DFT results

crystal; symmetry; system; lab value; method; result
Co3 Mo2 Rh3; Pm; -; -; r²SCAN; "ΔE_hull 67 meV per atom; E_coh 5.30 eV per atom; N(E_F) 0.61 per eV per atom; Sommerfeld constant without mass enhancement 11.44 mJ/(mol K²); density ρ 10.84 g/cm3"
Cu2 Mg1 Ta1; Fm-3m; -; -; r²SCAN; "lowest Γ-point phonon frequency excluding acoustic modes (imaginary reported as negative) 138.6 cm⁻¹; direction-averaged CLTE at 300 K 10.52 ×10⁻⁶ K⁻¹; mode-averaged Grüneisen parameter at T = 300 K 1.678; isobaric heat capacity C_p at T = 300 K 96.08 J/(mol K); entropy at 298.15 K 136.08 J/(mol K)"
La3 Ni3 Sn1; P63/m; -; -; r²SCAN; "ΔE_hull 34 meV per atom; E_coh 4.61 eV per atom; N(E_F) 0.60 per eV per atom; Sommerfeld constant without mass enhancement 9.87 mJ/(mol K²); density ρ 6.88 g/cm3; formation enthalpy with spin-orbit coupling -0.469 eV per atom"
Ca1 O4 S1; P6222; -; heat capacity 23.67 cal/(mol K) (soluble β, 298 K); a learned potential, harmonic, at constant volume, without any electrons' part, on a structure that the potential relaxed and DFT didn't; MLIP harmonic C_V(298 K) 97.2 J/(mol K)
C8H10BrNO; P-1; -; -; r²SCAN+rVV10; "S_vib(50 K) 29 J/(mol K); S_vib(100 K) 78 J/(mol K); S_vib(200 K) 155 J/(mol K); S_vib(298 K) 223 J/(mol K); S_vib(600 K) 397 J/(mol K); S_vib(1000 K) 580 J/(mol K)"
Mg2NiAl; P63/mmc; -; -; PBEsol+DMFT; electronic specific heat coefficient C_el/T 3.468 mJ/(mol K²)
Fe; R-3m; -; Fe (α, Im-3m): Sommerfeld coefficient 5.02 mJ/(mol K²) (low temperature); PBEsol+DMFT; electronic specific heat coefficient C_el/T 4.562 mJ/(mol K²)
Mg8 Pd4 Y1; I4/mmm; -; -; r²SCAN; "ΔE_hull 46 meV per atom; E_coh 3.12 eV per atom; N(E_F) 0.45 per eV per atom; Sommerfeld constant without mass enhancement 13.8 mJ/(mol K²); density ρ 4.79 g/cm3"
Pd7InSb2As2; I4/mmm; -; -; r²SCAN; "ΔE_hull 70 meV per atom; E_coh 3.90 eV per atom; N(E_F) 0.33 per eV per atom; Sommerfeld constant without mass enhancement 9.4 mJ/(mol K²); density ρ 8.96 g/cm3; formation enthalpy with spin-orbit coupling -0.397 eV per atom"
Sb4 Zr5; P63/mcm; -; -; r²SCAN; "ΔE_hull 49 meV per atom; E_coh 5.07 eV per atom; N(E_F) 0.70 per eV per atom; Sommerfeld constant without mass enhancement 14.85 mJ/(mol K²); density ρ 7.82 g/cm3; formation enthalpy with spin-orbit coupling -0.776 eV per atom"
Co1 Ge4 La2 Pt1(010) surface; Amm2; 4.3 Å thick film; -; PBEsol+DMFT; electronic specific heat coefficient C_el/T 14.128 mJ/(mol K²)
Mn1 O4 V1; C2/m; -; -; a learned potential, harmonic, on a structure that the potential relaxed and DFT didn't; "upper-to-lower edge frequency ratio of the lowest phonon band gap (machine-learning potential, 1 if no gap) 1.11; zero-point energy from a machine-learned potential 75.6 meV per atom; vibrational contribution to the entropy at T = 298 K (ML potential) 104.4 J/(mol K)"